DFT results

According to r²SCAN shifted to the HSE06 gap, PdNa2S8O26 (space group P21/c, no. 14) has a direct absorption edge (α = 1 μm⁻¹) of 5.15 eV, a theoretical energy difference ΔE (absorption onset minus band gap) of 1.23 eV, a direct absorption edge (α = 10 μm⁻¹) of 5.18 eV, a 589 nm absorption coefficient due to k-conserving transitions of 0.00 per μm and an ideal solar cell efficiency η (thickness L = 0.5 μm, direct absorption) of 0.0 %. According to r²SCAN shifted to the HSE06 gap, CdLi2P4O12 (space group Pnma, no. 62) has a direct absorption edge (α = 1 μm⁻¹) of 7.24 eV, a theoretical energy difference ΔE (absorption onset minus band gap) of 0.51 eV, a direct absorption edge (α = 10 μm⁻¹) of 8.21 eV, a 589 nm absorption coefficient due to k-conserving transitions of 0.00 per μm and an ideal solar cell efficiency η (thickness L = 0.5 μm, direct absorption) of 0.0 %. At the r²SCAN+U shifted to the HSE06 gap level, FeMnMg6O8 (space group P4/mmm, no. 123) shows a direct absorption edge (α = 1 μm⁻¹) of 4.15 eV, a theoretical energy difference ΔE (absorption onset minus band gap) of 1.29 eV, a direct absorption edge (α = 10 μm⁻¹) of 4.94 eV, a 589 nm absorption coefficient due to k-conserving transitions of 0.00 per μm and an ideal solar cell efficiency η (thickness L = 0.5 μm, direct absorption) of 0.1 %. At the r²SCAN shifted to the HSE06 gap level, Y2TeO6 (space group P321, no. 150) shows a direct absorption edge (α = 1 μm⁻¹) of 5.60 eV, a theoretical energy difference ΔE (absorption onset minus band gap) of 0.40 eV, a direct absorption edge (α = 10 μm⁻¹) of 6.07 eV, a 589 nm absorption coefficient due to k-conserving transitions of 0.00 per μm and an ideal solar cell efficiency η (thickness L = 0.5 μm, direct absorption) of 0.0 %.